Simulation summary

CaAg2GeBr6 (C2/c)
functional: r2SCAN+rVV10
field gradient Vzz (Ag): 9.43 ×10²¹ V/m²
field gradient's asymmetry (Ag): 0.26
field gradient Vzz (Ca): 0.70 ×10²¹ V/m²
field gradient's asymmetry (Ca): 0.62
quadrupole coupling size (Ca): 0.691 MHz
highest NQR line (Ca): 0.142 MHz

cubic Ag2O (Pn-3m), Sr on Ag's site, in equilibrium with the phases into which the crystal would decompose
functional: r2SCAN with HSE06 band edges
remark: further charges may be stable
formation energy with Fermi level in mid gap: 1.34 eV

orthorhombic ordered GeSe0.5S0.5 (Pmc21)
functional: rev-vdW-DF2
energy of formation: -0.3 eV/atom

orthorhombic Bi2TeO6 (Aea2), +0.75% biaxial strain in the (001) plane
functional: SevenNet-l3i5 (machine-learned potential)
volume: 14 Å³/atom

triclinic C3H5N5O6 (P-1)
functional: r2SCAN+rVV10 shifted to the HSE06 gap
refractive index at long wavelengths: 1.80
electronic permittivity: 3.24
refractive index at 589 nm: 1.88
birefringence at long wavelengths: 0.337
birefringence at 589 nm: 0.459
Abbe number: 12

tetragonal La2CoNi3Ge4 (P-4m2)
functional: DFT (r2SCAN)
bulk modulus: 116 GPa

orthorhombic Mn5Si (Cmmm), at 6 GPa
functional: DFT-PBEsol
longest distance from Mn to its first shell of neighbours: 2.386 Å
change in volume: -2.167 %

Ti2In5 on InP(001)
functional: DFT (r2SCAN)
interface energy: 0.52 J/m²

orthorhombic Co2PtNiAlSi (I212121), -0.5% biaxial strain in the (100) plane
functional: DFT (r2SCAN)
longest distance from Al to its first shell of neighbours: 2.437 Å
strain normal to the (100) plane: 0.491 %

monoclinic La4Pd2Au5 (P2/m)
functional: DFT (r2SCAN)
interband ε2 (3 eV): 11
interband ε2 (5 eV): 7.4

Zn0.4375Mg0.5625S0.25Se0.75/Ge on a (110) Ge substrate
functional: HSE06+SOC
hole barrier from the first layer into the second: -2.136 eV
computed first layer's gap: 3.077 eV
computed second layer's gap: 0.716 eV

Heusler HfPd2Sn (Fm-3m), +0.8% biaxial strain in the (001) plane
functional: DFT (r2SCAN)
lowest optical phonon at the zone centre (negative if imaginary): 89.36 cm⁻¹

trigonal KSr2GdSn12O16 (P3)
functional: DFT (r2SCAN)
shear modulus: 19 GPa
Young's modulus: 48 GPa

KB4CN3 (P-6m2)
functional: DFT (r2SCAN)
density: 1.77 g/cm³
energy above competing phases: 28 meV/atom
cohesive energy: 6.26 eV/atom

orthorhombic BaIn2Se4 (Fddd), In-on-Se antisite, site 32h at 0.02 0.09 0.75
functional: r2SCAN+rVV10 with HSE06 band edges
remark: further charges may be stable
unpaired electrons (charge +3): 0.00
unpaired electrons (charge +2): 1
unpaired electrons (charge +1): 0.00
unpaired electrons (charge -1): 0.00

AlNb/amorphous Al2O3 gate stack
functional: r2SCAN with HSE06 band edges
remark: a learned potential made the glass; doubtful
hole barrier: 4.55 eV

tetragonal NdPt2Ge2 (P4/nmm)
functional: DFT (r2SCAN)
mean Bader charge (Nd): 1.68 e
mean Bader charge (Pt): -1.14 e
mean Bader charge (Ge): 0.30 e

monoclinic BaCa2F6 (C2/m)
functional: r2SCAN shifted to the HSE06 gap
refractive index at long wavelengths: 1.41
electronic permittivity: 1.98
refractive index at 589 nm: 1.41
birefringence at long wavelengths: 0.007
birefringence at 589 nm: 0.007
Abbe number: 92

tetragonal La2RuIr3As4 (P-4m2), 193Ir Mössbauer spectrum
functional: DFT (r2SCAN)
mean isomer shift against Ir metal: -0.24 mm/s

Cs3AgSi4 (Pmmn)
functional: DFT (r2SCAN)
electron density of states mass: 1.1 m_e
effective density of conduction states at 300 K: 2.8e+19 per cm³
distance to the next conduction band: 0.00 eV
hole mass: 0.53 m_e
hole density of states mass: 4.0 m_e
effective density of valence states at 300 K: 2e+20 per cm³

orthorhombic RbZnAuSe2 (Cmme)
functional: r2SCAN+rVV10
energy above hull: 9 meV/atom
cohesive energy: 3.17 eV/atom
density: 6.25 g/cm³
formation energy with spin-orbit coupling: -0.811 eV/atom

orthorhombic Rb2Au2SeS (Amm2)
functional: r2SCAN+rVV10
electron density of states mass: 0.71 m_e
effective density of conduction states at 300 K: 1.5e+19 per cm³
distance to the next conduction band: 0.12 eV
hole mass: 1.0 m_e
hole density of states mass: 1.1 m_e
effective density of valence states at 300 K: 3.1e+19 per cm³

monoclinic Mg8NiIr2 (C2/m)
functional: DFT (r2SCAN)
interband ε2 (3 eV): 13
interband ε2 (5 eV): 3.1

orthorhombic lanthanum lutetium oxide (Pnma), temperature: 600
functional: Boltzmann equation in the hybrid HSE06
mean width of the phonons, as a share of their frequency, at 600 K by the Boltzmann equation in HSE06: 12.07 %